First-principles data

Calculations on LiBiS2 in P2/m, #10 with DFT-PBE yield a total spin moment per formula unit of 0.00 μB.
With DFT-r2SCAN, we obtain for Ti2VAu in Ama2, #40 a magnetic moment per formula unit of 0.00 μB.
With DFT-r2SCAN, we obtain for Zr6CoIn2 in P-62m, #189 (remark: the magnetic order is undecided) a net magnetic moment of 1.64 μB/formula unit.
Calculations on Sc2MnC2 in C2/m with DFT-r2SCAN yield a total spin moment of 0.00 μB/formula unit.
With DFT-PBE, we obtain for tetragonal dimanganese antimonide a net magnetic moment of 0.00 μB per formula unit.
Calculations on Y5Co2B6 in R-3m, #166 with DFT-r2SCAN yield a magnetic moment per formula unit of 0.00 μB.
With DFT-r2SCAN, we obtain for Ag2Cr3NbO8 in R-3m, #166 (remark: another spin order may be lower) a net magnetic moment per f.u. of 8.99 μ_B.
Calculations on MnV2S3 in R-3c, #167 with DFT-r2SCAN yield a magnetic moment per formula unit of 0.00 μB.